Computed values

[r²SCAN+rVV10] Ir2Ga3 (P-3m1): mass density = 12.65 g cm⁻³, E_coh per atom = 5.26 eV atom⁻¹, electronic density of states at the Fermi level N(E_F) = 0.546 per eV per atom
[DFT (PBE)] Ca2Au3 (Cmcm): mass density = 9.05 g cm⁻³, signed distance to the hull of all other phases (positive above) = 23 meV atom⁻¹, E_coh per atom = 3.33 eV atom⁻¹, electronic density of states at the Fermi level N(E_F) = 0.39 per eV per atom
[DFT (r2SCAN)] LiLu3Co2C3 (Cccm), without spin polarization: mass density = 8.82 g cm⁻³, E_coh per atom = 5.45 eV atom⁻¹, electronic density of states at the Fermi level N(E_F) = 0.41 per eV per atom
[r²SCAN+rVV10] Ag2HgS2 (P21/c): mass density = 6.95 g cm⁻³, signed distance to the hull of all other phases (positive above) = 52 meV atom⁻¹, E_coh per atom = 2.76 eV atom⁻¹ [experiment: density = 7.846 g/cm³ (imiterite, calculated from cell, X-ray)]
[DFT (r2SCAN)] Ba2AgGe (Amm2): mass density = 5.42 g cm⁻³, signed distance to the hull of all other phases (positive above) = 90 meV atom⁻¹, E_coh per atom = 3.14 eV atom⁻¹, electronic density of states at the Fermi level N(E_F) = 0.66 per eV per atom
[r²SCAN+rVV10] Pb2OSe (P21/m): mass density = 8.70 g cm⁻³, E_coh per atom = 3.82 eV atom⁻¹
[DFT (r2SCAN)] double perovskite Ba2HoRuO6: mass density = 7.31 g cm⁻³, signed distance to the hull of all other phases (positive above) = -73 meV atom⁻¹
[DFT (r2SCAN)] Zr2CSb2 (P-3m1): mass density = 6.59 g cm⁻³, E_coh per atom = 5.50 eV atom⁻¹, electronic density of states at the Fermi level N(E_F) = 0.289 per eV per atom
[r²SCAN+rVV10] InGaS3 (Cmc21): mass density = 4.18 g cm⁻³, signed distance to the hull of all other phases (positive above) = -9 meV atom⁻¹, E_coh per atom = 3.78 eV atom⁻¹
[DFT (r2SCAN)] mercury chromium selenide (P6_3mc): mass density = 6.60 g cm⁻³, signed distance to the hull of all other phases (positive above) = 61 meV atom⁻¹, E_coh per atom = 3.15 eV atom⁻¹
[DFT (r2SCAN)] Li2TaN2 (P-3m1): mass density = 8.02 g cm⁻³, E_coh per atom = 5.14 eV atom⁻¹, electronic density of states at the Fermi level N(E_F) = 0.222 per eV per atom
[DFT (r2SCAN)] LiBeN (P2_1/c): mass density = 1.97 g cm⁻³, E_coh per atom = 4.39 eV atom⁻¹
[DFT (r2SCAN)] PaCAs (P4/nmm): mass density = 10.33 g cm⁻³, signed distance to the hull of all other phases (positive above) = 336 meV atom⁻¹, E_coh per atom = 6.09 eV atom⁻¹, electronic density of states at the Fermi level N(E_F) = 0.23 per eV per atom
[rev-vdW-DF2] Ra2SbTe2F3 (Aem2): mass density = 6.47 g cm⁻³
[DFT (PBEsol)] TaTiC (P3m1): mass density = 10.16 g cm⁻³, average nearest-neighbor distance = 2.135 Å, unit cell dimension a = 3.052 Å, length of lattice vector c = 4.881 Å, avg. NN distance at the Ti site (3 neighbors) = 2.120 Å
[DFT (r2SCAN)] Ag4P2O7 (P1): mass density = 5.63 g cm⁻³, signed distance to the hull of all other phases (positive above) = 17 meV atom⁻¹, E_coh per atom = 4.31 eV atom⁻¹ [experiment: Ag4P2O7 (phase not stated): density = 5.31 g/cm³ (293 K)]
[r²SCAN+rVV10] NiGeTe (R-3m): mass density = 7.53 g cm⁻³, E_coh per atom = 4.00 eV atom⁻¹, electronic density of states at the Fermi level N(E_F) = 0.477 per eV per atom
[DFT (r2SCAN)] Pt2HfSi (P6_3/mmc): mass density = 15.05 g cm⁻³, E_coh per atom = 6.63 eV atom⁻¹, electronic density of states at the Fermi level N(E_F) = 0.67 per eV per atom
[DFT (PBE)] Pu7Mg5B6 (P31m): mass density = 9.86 g cm⁻³, E_coh per atom = 4.00 eV atom⁻¹, electronic density of states at the Fermi level N(E_F) = 1.449 per eV per atom
[r²SCAN+rVV10] RbMnO2 (C2/m): mass density = 5.11 g cm⁻³, E_coh per atom = 4.41 eV atom⁻¹
[DFT (r2SCAN)] BaSc2OF6 (Amm2): mass density = 4.22 g cm⁻³, E_coh per atom = 5.94 eV atom⁻¹
[DFT (PBE)] PuSc4 (Amm2): mass density = 5.66 g cm⁻³, signed distance to the hull of all other phases (positive above) = 14 meV atom⁻¹, E_coh per atom = 3.95 eV atom⁻¹, electronic density of states at the Fermi level N(E_F) = 1.59 per eV per atom
[DFT (r2SCAN)] ScWB4 (P6/mmm): mass density = 8.21 g cm⁻³, E_coh per atom = 6.76 eV atom⁻¹, electronic density of states at the Fermi level N(E_F) = 0.26 per eV per atom
[DFT (r2SCAN)] Na3Mg2SbO6 (C2/m): mass density = 4.23 g cm⁻³, signed distance to the hull of all other phases (positive above) = -39 meV atom⁻¹, E_coh per atom = 4.44 eV atom⁻¹
[r²SCAN+rVV10] Cs3MnCl5 (I4/mcm): mass density = 3.46 g cm⁻³, signed distance to the hull of all other phases (positive above) = 13 meV atom⁻¹, E_coh per atom = 3.53 eV atom⁻¹ [experiment: density = 3.3 g/cm³ (Cs3CoCl5 type, X-ray density)]
[DFT (r2SCAN)] MgPd2Al2 (P-3m1): mass density = 5.80 g cm⁻³, signed distance to the hull of all other phases (positive above) = 61 meV atom⁻¹, E_coh per atom = 4.13 eV atom⁻¹, electronic density of states at the Fermi level N(E_F) = 0.35 per eV per atom
[DFT (r2SCAN)] MnIrSi (Pnma): mass density = 10.72 g cm⁻³, signed distance to the hull of all other phases (positive above) = -122 meV atom⁻¹, E_coh per atom = 5.72 eV atom⁻¹, electronic density of states at the Fermi level N(E_F) = 0.05 per eV per atom
[DFT (r2SCAN)] MnNbF6 (P-1): mass density = 3.68 g cm⁻³, signed distance to the hull of all other phases (positive above) = -8 meV atom⁻¹, E_coh per atom = 4.99 eV atom⁻¹
[r²SCAN+D4] PtIBr (Pc): mass density = 7.65 g cm⁻³, signed distance to the hull of all other phases (positive above) = 40 meV atom⁻¹
[DFT (r2SCAN)] TiNb2Sn (F-43m): mass density = 8.02 g cm⁻³, E_coh per atom = 5.40 eV atom⁻¹
[DFT (r2SCAN)] NaSb3F10 (P6_3): mass density = 4.29 g cm⁻³, signed distance to the hull of all other phases (positive above) = -9 meV atom⁻¹, E_coh per atom = 3.84 eV atom⁻¹ [experiment: density = 4.23 g/cm³ (measured density)]
[DFT (r2SCAN)] W2CoNiSi2 (Cmcm): mass density = 12.44 g cm⁻³, E_coh per atom = 6.16 eV atom⁻¹, electronic density of states at the Fermi level N(E_F) = 0.46 per eV per atom